Calculated properties

* post-aragonite barium carbonate, F$_\text{O}$, atomic position 4e: 0.25, 0.55, 0.63: HSE (remark: further charges may be stable) (+1/−1) CTL above the VBM 3.66 eV, (+1/−1) CTL below the CBM 2.81 eV
* BaBi$_{2}$O$_{6}$ (P$\bar{3}$1m), Co$_\text{Bi}$: r2SCAN with HSE06 band edges (remark: further charges may be stable) (+1/0) CTL above the VBM 1.16 eV, donor ionization energy (+1/0) 1.65 eV, acceptor ionization energy (0/−1) 2.14 eV, (0/−1) CTL below the CBM 0.68 eV
* chalcopyrite AISe, In$_\text{Se}$: HSE (remark: further charges may be stable) (+3/+1) CTL above the VBM 0.16 eV, (+3/+1) CTL below the CBM 0.77 eV, (+1/0) CTL above the VBM 0.90 eV, donor ionization energy (+1/0) 0.03 eV
* Ca3(PO4)2 (R-3m), O vacancy, site 18h at 0.16 0.84 0.57: r2SCAN with HSE06 band edges (remark: further charges may be stable) (+2/0) CTL above the VBM 3.41 eV, (+2/0) CTL below the CBM 4.08 eV
* NaErS2 (R-3m), Er on Na's site: r2SCAN with HSE06 band edges (remark: further charges may be stable; 4f levels left out) (+2/+1) CTL above the VBM 3.05 eV, (+2/+1) CTL below the CBM 0.20 eV, (+1/0) CTL above the VBM 3.20 eV, donor ionization energy (+1/0) 0.05 eV
* bixbyite diindium trioxide (Ia$\bar{3}$), F$_\text{i}$: PBE0 (remark: F_i(+1) can rearrange into a lower defect; F_i can rearrange into a lower defect) (+1/0) CTL above the VBM 0.61 eV
* AlVO$_{4}$ (aluminium orthovanadate) (C2/m), vanadium-on-aluminum antisite: HSE (remark: further charges may be stable) (+2/+1) CTL above the VBM 2.04 eV, (+2/+1) CTL below the CBM 1.83 eV, (+1/0) CTL above the VBM 2.20 eV, donor ionization energy (+1/0) 1.67 eV, acceptor ionization energy (0/−1) 3.07 eV, (0/−1) CTL below the CBM 0.80 eV
* WSeS (tungsten sulfide selenide) (P$\bar{6}$m2), Ho$_\text{W}$, on the 1a site, fractional coordinates 0, 0, 0: r2SCAN+rVV10 with HSE06 band edges (remark: further charges may be stable; 4f levels left out) acceptor ionization energy (0/−1) 0.09 eV, (0/−1) CTL below the CBM 1.09 eV
* AgInSeS (Cc), Sr$_\text{Ag}$: r2SCAN+rVV10 with HSE06 band edges (+1/0) CTL above the VBM 1.21 eV, donor ionization energy (+1/0) 0.01 eV
* Sr$_{3}$Ta$_{6}$Si$_{4}$O$_{26}$ (P$\bar{6}$2m), Ta$_\text{Si}$: HSE (remark: further charges may be stable) (+1/0) CTL above the VBM 4.71 eV, donor ionization energy (+1/0) 0.00 eV
* SrAl$_{2}$Sb$_{2}$O$_{7}$ (R32), N$_\text{O}$, 18f site at (-0.0, 0.61, 0.07): DD-RSH-CAM (+1/0) CTL above the VBM 0.54 eV, donor ionization energy (+1/0) 5.14 eV, acceptor ionization energy (0/−1) 3.22 eV, (0/−1) CTL below the CBM 2.47 eV
* olivine-type Mg$_{2}$SiSe$_{4}$, Si$_\text{Se}$, crystallographic site 8d, x/a = 0.17, y/b = 0.52, z/c = 0.25: r2SCAN with HSE06 band edges (remark: further charges may be stable) acceptor ionization energy (0/−1) 1.89 eV, (0/−1) CTL below the CBM 1.18 eV, (−1/−2) CTL above the VBM 2.58 eV, (−1/−2) CTL below the CBM 0.48 eV
* 2H-MoS2 (P63/mmc), interstitial Zn: r2SCAN+rVV10 with HSE06 band edges (remark: further charges may be stable) (+2/+1) CTL above the VBM 0.53 eV, (+2/+1) CTL below the CBM 0.94 eV, (+1/0) CTL above the VBM 0.85 eV, donor ionization energy (+1/0) 0.62 eV
* LaMg$_{3}$Bi$_{3}$ (R$\bar{3}$), Ca$_\text{La}$: HSE acceptor ionization energy (0/−1) 0.01 eV, (0/−1) CTL below the CBM 1.03 eV
* BaAlNbO$_{5}$ (C2/c), La$_\text{Ba}$: r2SCAN with HSE06 band edges (remark: further charges may be stable) (+1/0) CTL above the VBM 3.86 eV
* CaF$_{2}$ (calcium difluoride) (Fm$\bar{3}$m), La$_\text{Ca}$-V$_\text{Ca}$ complex: r²SCAN (remark: the host may rearrange around La_Ca–v_Ca(+2); a lower state of La_Ca–v_Ca(+2) may be missing; the host may rearrange around La_Ca–v_Ca(+1)) (+2/+1) CTL above the VBM -0.30 eV
* HfTiO4 (I41/a), interstitial O: r2SCAN with HSE06 band edges (0/−2) CTL above the VBM 2.32 eV, (0/−2) CTL below the CBM 2.64 eV
* AgAlSeS (Cc), F$_\text{Se}$: r2SCAN with HSE06 band edges (+1/−1) CTL above the VBM 1.94 eV, (+1/−1) CTL below the CBM 0.75 eV
* InGaZnO4 (P2/m), F on O's site next to N on O's site, an ordered alloy: HSE (remark: F_O–N_O(+4) may not be converged) (+4/+3) CTL above the VBM 0.19 eV, (+4/+3) CTL below the CBM 2.79 eV
* alpha-plumbous oxide (P4/nmm), Li$_\text{i}$: r2SCAN+rVV10 with HSE06 band edges (+1/0) CTL above the VBM 1.87 eV, donor ionization energy (+1/0) 0.02 eV
* NaBa$_{3}$TaO$_{6}$ (R$\bar{3}$c), Ta$_\text{Na}$: r2SCAN with HSE06 band edges (remark: further charges may be stable) (+1/0) CTL above the VBM 4.27 eV
* a-AlMgO (atomic ratio Al:Mg:O = 28.6:14.3:57.1), H$_\text{i}$, averaged over sites: r²SCAN (remark: the same calculation in HSE06 failed its lab check; a learned potential made the glass) (+1/0) CTL above the VBM 4.20 eV, acceptor ionization energy (0/−1) 1.56 eV, (+1/−1) CTL above the VBM 2.88 eV
* AgInTeS (Cc), Mn$_\text{In}$: HSE acceptor ionization energy (0/−1) 0.18 eV, (0/−1) CTL below the CBM 0.97 eV
* Al$_{7}$BN$_{8}$ (Cm), La$_\text{Al}$, 4b site (0.34, 0.24, 0.17): HSE (−1/−2) CTL above the VBM 4.79 eV, (−1/−2) CTL below the CBM 0.27 eV